Simulation summary

cubic CuCo4AlSe8 (space group F-43m) by r²SCAN (remark: without LO-TO splitting) => top optical phonon 354 cm⁻¹
trigonal Sn9Sb6OSe2 (10-10) (space group P31m) by r²SCAN => surface energy 0.35 J/m²
CdSiN2 (space group I-42d) by r²SCAN => mean phonon frequency (Cd) 129 cm-1, mean phonon frequency (Si) 518 cm-1, mean phonon frequency (N) 607 cm-1
rhombohedral Sr6Ni5O15 (space group R32) by r²SCAN+U => energy of formation -2.01 eV per atom
Ca4Au3In (space group Pmmm) by r²SCAN => permittivity at 633 nm (ε1) -8.6, permittivity at 633 nm (ε2) 4.4
cubic YScNi2 (space group Fm-3m) by r²SCAN => nearest neighbours (Sc–Ni) 2.83 Å, nearest neighbours (Y–Ni) 2.83 Å
monoclinic Sr4Ga2Si5 (space group P2/m) by r²SCAN => mean Bader basin volume (Sr) 19.9 Å³, mean Bader basin volume (Ga) 24.9 Å³, mean Bader basin volume (Si) 29.0 Å³
monoclinic Ho2NiB4O10 (space group P21/c) by r²SCAN+U and HSE06 => strongest infrared line 1146 cm-1, strongest infrared line's intensity 4163 km/mol, total infrared intensity 15471 km/mol, highest polar longitudinal frequency 1327 cm-1
NiAsO2 (space group P2/c), (001) surface, ending in O over NiAs by r²SCAN => tensile surface stress averaged over directions 1.3 N/m
rhombohedral ordered CdSe0.4Te0.6 (space group R3m) by GGA-PBEsol => lowest optical phonon at the zone centre (negative if imaginary) 21.09 cm⁻¹
orthorhombic TiSi2O6 (space group Pbca) by r²SCAN => field gradient Vzz (Ti) -1.36 ×10²¹ V/m², field gradient's asymmetry (Ti) 0.67, quadrupole coupling size (Ti) 8.13 MHz, highest NQR line (Ti) 1.66 MHz
C (space group Fd-3m), S on C's site next to a vacancy of C by r²SCAN => transition level above valence band (0/-1) 3.02 eV, transition level above valence band (-1/-2) 4.00 eV
orthorhombic NbFeAl (space group Imma) by r²SCAN => largest spin moment within a sphere 2.36 μB, best other order less best altermagnet -172 meV per magnetic atom
orthorhombic Y3Ru2Ge7 (space group Cmmm) by r²SCAN => interband ε2 (0.5 eV) 81, interband ε2 (0.75 eV) 47, interband ε2 (1 eV) 38, interband ε2 (1.25 eV) 27, interband ε2 (1.5 eV) 21, interband ε2 (2 eV) 20
NaAuI<sub>4</sub>O<sub>12</sub> (space group P1), Ti at the I position (site 2 of 4), on 1 of 8 sublattice sites by r²SCAN+D3(BJ)-ATM => net spin moment of the cell 1 μB, largest spin moment on one atom 0.265 μB
tetragonal CsCeF6 (space group P42/m) by r²SCAN shifted to the HSE06 gap => refractive index at 589 nm (across c) 1.62, refractive index at 589 nm (along c) 1.50